Simulation summary

* MnPtTe$_4$ (space group No. 12): r²SCAN+rVV10 electrons per atom (filled shells, Mn 3d) 5.5, band centre from the Fermi level (filled shells, Mn 3d) -3.46 eV, electrons per atom (filled shells, Pt 5d) 8.9, band centre from the Fermi level (filled shells, Pt 5d) -4.19 eV, electrons per atom (filled shells, Te 5s) 1.9, band centre from the Fermi level (filled shells, Te 5s) -11.68 eV
* CdSnGeAsP (space group No. 6): DFT-HSE06 net magnetic moment 0.0 μB per atom
* K$_2$NaI$_3$ (space group No. 71): r²SCAN+rVV10 shifted to the HSE06 gap onset of direct absorption at 1 per μm 4.84 eV, computed onset above band gap 0.05 eV, onset of direct absorption at 10 per μm 5.70 eV, direct absorption at 589 nm 0.00 per μm, efficiency of an ideal solar cell 0.5 μm thick by direct absorption 0.0 %
* Ba$_5$Er$_2$Al$_2$ZrO$_{13}$ (space group No. 194): DFT-HSE06 electronic permittivity 3.43, refractive index 1.85, birefringence 0.005, reflectance below the gap 0.089, electronic polarisability 40.8 Å³ per formula unit
* Ta$_4$VN$_5$ (space group No. 187), neutral Vac$_{\mathrm{Ta}}$ center (site 2 of 2), cell size N$_{atoms}$ = 40: DFT-HSE06 density of states within about 0.4 eV of the Fermi level 0.088 states/eV per atom, spin polarisation near the Fermi level 26.73 %, net spin moment of the cell 1.175 μB, largest spin moment on one atom 1.207 μB
* amorphous La0.5Ta0.5O1.22N0.52 on 4H-SiC: DFT-r2SCAN (remark: a learned potential made the glass) insulator density 7.178 g/cm³, insulator's optical permittivity 4.881
* La2Ni3AuGa4 (space group P-4m2): DFT-r2SCAN absorption of a small sphere in water (400 to 700 nm) 22 μm²/μm³, absorption of a small sphere in water (700 to 1350 nm) 6.0 μm²/μm³
* BiHAt2 (space group P63/mmc): rVV10 lowest optical phonon at the zone centre (negative if imaginary) -261.1 cm⁻¹